First-principles data

Within WC, NbZrHf2N4 (space group I-4m2) is found to have a unit cell volume (16 atoms) of 181.9 Å³ and a volume per atom of 11.37 Å³.
GaScO3 (space group C2/m) was studied in DFT-PBE, where its unit cell volume (Z = 4) equals 242.6 Å³.
Within r2SCAN+rVV10, Bi2Cu2Ba (space group I4/mmm) is found to have a unit cell volume of 259.4 Å³, a number of atoms in the cell of 10 and a volume per atom of 25.94 Å³.
9R Li (space group R-3m) was studied in vdW-DF-cx, where its unit cell volume (hexagonal axes) equals 187.9 Å³ and its number of atoms in the cell equals 9.